Computed values

Within r²SCAN, trigonal AgWSbO6 (P-31c) (evaluated at temperature T = 600 K) is found to have a cutoff frequency for 50% of the phonon heat transport of 57 cm⁻¹ and a cutoff frequency for 90% of the phonon heat transport of 270 cm⁻¹.